With r2SCAN+rVV10, we obtain for aluminum antimonide (AlSb) (temperature: 300) a largest principal value of the r2SCAN BTE lattice thermal conductivity tensor at 300 K of 56.25 W/(m K), a Tr(κ_L)/3 of the isotopically pure material at 300 K (BTE, r2SCAN functional) of 58.64 W/(m K), a 4-phonon to total scattering rate ratio for heat-carrying modes (phonon BTE, r2SCAN, 300 K) of 21.3 %, a phonon MFP at 50% of cumulative κ_L at 300 K from the Boltzmann transport equation with r2SCAN of 324.6 nm, a lattice thermal conductivity along the a axis at 300 K from the Boltzmann transport equation with r2SCAN of 56.25 W/(m K) and a b-axis lattice thermal conductivity at 300 K from the Boltzmann transport equation with r2SCAN of 56.25 W/(m K). In the lab, it shows a thermal conductivity of 0.56 W/(cm K) (zincblende, 300 K).
With DFT-r2SCAN, we obtain for tetragonal SrAg2SnGe [I4mm, tetragonal] a Sr 4d projected DOS at the Fermi level (states/eV per Sr atom) of 0.26, an Ag 4d projected DOS at the Fermi level (states/eV per Ag atom) of 0.070, a Sn 5s projected DOS at the Fermi level (states/eV per Sn atom) of 0.041, a Sn 5p projected DOS at the Fermi level (states/eV per Sn atom) of 0.49, a Ge 4s projected DOS at the Fermi level (states/eV per Ge atom) of 0.041 and a Ge 4p projected DOS at the Fermi level (states/eV per Ge atom) of 0.39.